At the DFT (r2SCAN) level, SrNbO3 (R-3c) shows a plasma frequency ωp of 4.69 eV, a Fermi-surface rms average of vF of 6.62 ×10⁵ m/s, a product of resistivity and mean free path of 14.7 ×10⁻¹⁶ Ω m², a minimum unscreened plasma frequency of 4.68 eV, a maximum plasma frequency of 4.72 eV and a resistivity–mean free path product along the best axis of 14.5 ×10⁻¹⁶ Ω m². At the DFT (r2SCAN) level, La2Cu2Ga3 (C2/m) shows a width of the hyperbolic region of 0.00 eV and an average imaginary part of the interband relative permittivity (800–2500 nm) of 42. At the r²SCAN+rVV10 level, Sr2HgBi2 (Cmc2_1) shows a Sr 4d contribution to N(EF) in states per eV per Sr atom of 0.001, a Hg 5d contribution to N(EF) in states per eV per Hg atom of 0.00, a Bi 6s contribution to N(EF) in states per eV per Bi atom of 0.00 and a Bi 6p contribution to N(EF) in states per eV per Bi atom of 0.008. According to DFT (r2SCAN), VCrP4 (Cm) has a stiffness matrix element C11 of 380 GPa, a stiffness matrix element C12 of 50.9 GPa, a stiffness matrix element C13 of 81.8 GPa, a stiffness matrix element C22 of 291 GPa, a stiffness matrix element C23 of 92.9 GPa and a stiffness matrix element C33 of 331 GPa. According to DFT (r2SCAN), CdC7H2O6·3H2O (P1) has a high-frequency dielectric constant of 2.81, an ionic dielectric constant of 2.42, an index of refraction of 1.68, a birefringence Δn of 0.318, a reflectivity below the band gap of 0.064 and an electronic polarizability volume of 21.5 Å³ per formula unit. At the r²SCAN+rVV10 level, Hg3SiTe2F6 (C2/m) shows an E_above_hull of 0.0 meV/atom, a cohesive energy of the solid of 3.46 eV atom⁻¹, a ρ of 7.28 g/cc and a ΔEf with SOC of -2.010 eV atom⁻¹. At the DFT (r2SCAN) level, PtZn2 (Cmcm) shows a ħω_p (intraband, unscreened) of 6.94 eV, an unscreened plasma energy (minimum over polarisation directions) of 5.56 eV, a lowest bulk plasmon energy of 15.32 eV, a localized surface plasmon resonance quality factor −ε1/ε2 at 633 nm of 0.70 and a fraction of incident sunlight absorbed by an opaque specimen of 34 %. At the DFT (PBEsol) level, Zn3InAl (P63mc) (remark: without LO-TO splitting) shows a top zone-centre optical mode of 267 cm⁻¹. According to r²SCAN+rVV10, Sr4BiS2 (Cmcm) has a number of electrons per f.u. not assigned to any atom of 0.33. At the DFT (r2SCAN) level, ScZrTi2Sb2 (I4mm) shows a stiffness matrix element C11 of 147 GPa, a stiffness matrix element C12 of 87.4 GPa, a stiffness matrix element C13 of 73.2 GPa, a stiffness matrix element C33 of 201 GPa, a stiffness matrix element C44 of 52.4 GPa and a stiffness matrix element C66 of 110 GPa. According to PET-OMat-S (machine-learned potential), ordered ZrCuSi0.75Ge0.25 (Pm) has a K0 of 141 GPa. At the DFT (r2SCAN) level, Pt2RhS4 (Imma) shows a density of states at the Fermi level with spin-orbit coupling of 0.56 per eV per atom and a binding energy per atom relative to free atoms (SOC included) of 4.35 eV atom⁻¹. According to DFT (r2SCAN), FrZn3F9 (P6/mmm) has a computed band gap of 0.00 eV. At the DFT (r2SCAN) level, WCrNi14 (P4/mmm) shows a volume magnetization μ0M of 0.18 T and a spin polarisation at the Fermi level of -83 %. According to DFT (r2SCAN), K4IrO4 (C2/m) has a Curie–Weiss θ of -9.0 K. According to DFT (r2SCAN), the (100) face of Hf2PtSi2 (P4/mbm) (film 6.3 angstroms in thickness) has a mean nearest-neighbour (NN) spacing of 2.545 angstrom, a film thickness (nucleus to nucleus) of 5.242 angstrom and a minimum interatomic distance of 2.401 angstrom.